First-principles data

We ran r2SCAN+rVV10 on C28H28Br2Cd2N4O10 (P-1, No. 2) and found that its distance to the convex hull is 191 meV per atom, its cohesive energy is 4.88 eV/atom and its density is 2.03 g/cm3.
We ran r2SCAN on samarium dioxycarbonate (Cmcm, No. 63) (remark: 4f levels left out) and found that its distance to the convex hull is 0.0 meV per atom and its density is 6.28 g/cm3.